Simulation summary

* Ba3SrSb2O9 (P-1), (1-11) surface: DFT (r2SCAN) (remark: perhaps lowered by a distortion) surface formation energy 1.02 J m-2
* Ga5Sn (Immm): DFT (r2SCAN) reflectance at a wavelength of 450 nm 90 %, reflectance at a wavelength of 550 nm 90 %, reflectance at a wavelength of 633 nm 88 %, reflectance at a wavelength of 650 nm 88 %